Q: What does r²SCAN give for GaAu5Ag6 in Immm?
A: The ΔE_hull is 25 meV per atom, the cohesive energy of the solid is 3.17 eV/atom, the density of states at the Fermi energy is 0.27 per eV per atom, the unrenormalized Sommerfeld coefficient γ0 is 7.7 mJ/(mol K²), the theoretical density is 13.65 g cm⁻³ and the ΔHf (incl. SOC) is -0.069 eV/atom.

Task: estimate the r²SCAN result for ScCoBN in P4/nmm.
Answer: ΔE_hull 75 meV per atom, cohesive energy of the solid 6.09 eV/atom, density of states at the Fermi energy 0.25 per eV per atom, unrenormalized Sommerfeld coefficient γ0 2.36 mJ/(mol K²) and theoretical density 5.39 g cm⁻³

Task: estimate the r²SCAN result for V3S in P42/nbc.
Answer: ΔE_hull 32 meV per atom, cohesive energy of the solid 4.87 eV/atom, density of states at the Fermi energy 0.63 per eV per atom, unrenormalized Sommerfeld coefficient γ0 5.92 mJ/(mol K²) and theoretical density 6.17 g cm⁻³

Task: estimate the r²SCAN+rVV10 result for Sc4Bi2SbSe in P2/m.
Answer: ΔE_hull 34 meV per atom, cohesive energy of the solid 4.58 eV/atom, density of states at the Fermi energy 0.32 per eV per atom, unrenormalized Sommerfeld coefficient γ0 6.08 mJ/(mol K²), theoretical density 6.72 g cm⁻³ and ΔHf (incl. SOC) -1.145 eV/atom

Q: What does r²SCAN give for Ni7Mg4La23 in P63mc?
A: The ΔE_hull is 0.0 meV per atom, the cohesive energy of the solid is 4.00 eV/atom, the density of states at the Fermi energy is 1.05 per eV per atom, the unrenormalized Sommerfeld coefficient γ0 is 84.3 mJ/(mol K²) and the theoretical density is 6.05 g cm⁻³.

Task: estimate the r²SCAN result for Al2NbTi3N2 in P3m1.
Answer: ΔE_hull 62 meV per atom, cohesive energy of the solid 5.84 eV/atom, density of states at the Fermi energy 0.44 per eV per atom, unrenormalized Sommerfeld coefficient γ0 8.32 mJ/(mol K²) and theoretical density 4.96 g cm⁻³

Q: What does r²SCAN give for HfTaSn in P4/nmm?
A: The ΔE_hull is 35 meV per atom, the cohesive energy of the solid is 6.12 eV/atom, the density of states at the Fermi energy is 0.41 per eV per atom, the unrenormalized Sommerfeld coefficient γ0 is 2.85 mJ/(mol K²), the theoretical density is 12.77 g cm⁻³ and the ΔHf (incl. SOC) is -0.267 eV/atom.

Q: What does r²SCAN give for Rh2La3Ge4 in C2/m?
A: The ΔE_hull is 31 meV per atom, the cohesive energy of the solid is 5.19 eV/atom, the density of states at the Fermi energy is 0.45 per eV per atom, the unrenormalized Sommerfeld coefficient γ0 is 9.54 mJ/(mol K²) and the theoretical density is 7.55 g cm⁻³.

Q: What does r²SCAN+rVV10 give for Bi4Zn2Cu2Ca3 in P-3m1?
A: The ΔE_hull is 86 meV per atom, the cohesive energy of the solid is 3.06 eV/atom, the density of states at the Fermi energy is 0.02 per eV per atom, the unrenormalized Sommerfeld coefficient γ0 is 0.6 mJ/(mol K²), the theoretical density is 7.19 g cm⁻³ and the ΔHf (incl. SOC) is -0.450 eV/atom.

Q: What does r²SCAN give for Al2ZnPt2 in P4/mbm?
A: The ΔE_hull is 113 meV per atom, the cohesive energy of the solid is 4.81 eV/atom, the density of states at the Fermi energy is 0.23 per eV per atom, the unrenormalized Sommerfeld coefficient γ0 is 2.75 mJ/(mol K²), the theoretical density is 11.08 g cm⁻³ and the ΔHf (incl. SOC) is -0.785 eV/atom.

Q: What does r²SCAN give for RuMg2Si2 in C2/m?
A: The ΔE_hull is 30 meV per atom, the cohesive energy of the solid is 4.18 eV/atom, the density of states at the Fermi energy is 0.36 per eV per atom, the unrenormalized Sommerfeld coefficient γ0 is 4.25 mJ/(mol K²) and the theoretical density is 4.07 g cm⁻³.

Task: estimate the r²SCAN result for NbMnP in Pnma.
Answer: ΔE_hull 0.0 meV per atom, cohesive energy of the solid 5.21 eV/atom, density of states at the Fermi energy 0.51 per eV per atom, unrenormalized Sommerfeld coefficient γ0 3.60 mJ/(mol K²) and theoretical density 7.34 g cm⁻³

Task: estimate the r²SCAN result for AuPtPd2Ba8 in P2/m.
Answer: ΔE_hull 0.0 meV per atom, cohesive energy of the solid 3.35 eV/atom, density of states at the Fermi energy 0.44 per eV per atom, unrenormalized Sommerfeld coefficient γ0 12.5 mJ/(mol K²), theoretical density 5.17 g cm⁻³ and ΔHf (incl. SOC) -0.537 eV/atom

Task: estimate the r²SCAN result for Ag2Cu5Pd2 in C2/m.
Answer: ΔE_hull 64 meV per atom, cohesive energy of the solid 3.74 eV/atom, density of states at the Fermi energy 0.28 per eV per atom, unrenormalized Sommerfeld coefficient γ0 5.94 mJ/(mol K²) and theoretical density 10.17 g cm⁻³

Task: estimate the r²SCAN result for Sn4Pd4Y3 in Immm.
Answer: ΔE_hull 28 meV per atom, cohesive energy of the solid 4.67 eV/atom, density of states at the Fermi energy 0.62 per eV per atom, unrenormalized Sommerfeld coefficient γ0 16.1 mJ/(mol K²), theoretical density 8.15 g cm⁻³ and ΔHf (incl. SOC) -0.871 eV/atom

Task: estimate the r²SCAN result for BaCuO2 in P3121.
Answer: ΔE_hull 91 meV per atom, cohesive energy of the solid 4.68 eV/atom, density of states at the Fermi energy 0.09 per eV per atom, unrenormalized Sommerfeld coefficient γ0 0.84 mJ/(mol K²) and theoretical density 5.90 g cm⁻³